Calculated properties

InPo (R3m, no. 160) / r2SCAN+rVV10 / vertical distance between the top and bottom atoms of a layer 5.68 Å / monolayer strain on release from the crystal -0.6 % / bulk interlayer spacing 8.93 Å / shortest interlayer contact 4.15 Å
FeY (P6_3/mmc, no. 194) / r2SCAN+rVV10 / vertical distance between the top and bottom atoms of a layer 3.69 Å / monolayer strain on release from the crystal 1.2 % / bulk interlayer spacing 7.15 Å / shortest interlayer contact 3.95 Å